First-principles data

| Crystal | Symmetry | Case | Functional | Result |
|---|---|---|---|---|
| VFe4Al3 | #123 | neutral iron vacancy defect (8-fold site), supercell of 32 atoms | BEEF-vdW | density of states within about 0.4 eV of the Fermi level 0.768 states/eV per atom; spin polarisation near the Fermi level -39.89 %; largest spin moment on one atom 1.233 μB |
| C14H24Sn2 | #12 | - | r²SCAN+D3(BJ) | theoretical smallest direct gap 4.832 eV |